Compound & Space group & Method & Remark & Total spin moment per formula unit [μB] \\
\hline
Rh$_2$CoAl$_3$ & P4/mmm, No. 123 & vdW-DF2 & - & 0.27 \\
Zr$_{30}$Ag$_5$In$_{12}$Ga & I422, No. 97 & DFT-PBEsol & the magnetic order is undecided & 8.18 \\
KCa$_9$ & P4/mmm, No. 123 & DFT-r2SCAN & - & 0.00 \\
K$_2$NiBr$_6$ & Fm$\bar{3}$m, No. 225 & r²SCAN+U+rVV10 & - & 0.05 \\
Nb$_4$MoTe$_4$ & I4/m, No. 87 & r²SCAN+rVV10 & - & 0.00 \\
Ag$_2$CuAsSe$_4$ & I$\bar{4}$, No. 82 & HSE06+D3 & - & 0.00 \\
Li2PdF4 & I4/mmm & DFT-r2SCAN & - & 0.00 \\
LiPtSb$_2$ & P$\bar{3}$m1, No. 164 & DFT-r2SCAN & - & 0.00 \\
K$_2$BaGa$_9$ & I$\bar{4}$m2, No. 119 & DFT-PBEsol & - & 0.00 \\
VCl$_3$·6H$_2$O & P2$_1$/c, No. 14 & r²SCAN+rVV10 & the magnetic order is undecided & 2.00 \\
BaNi$_2$SiO$_6$ & P$\bar{6}$c2, No. 188 & r²SCAN+U & - & 0.00 \\
CaSnS$_3$ & C2/c, No. 15 & r²SCAN+rVV10 & - & 0.00 \\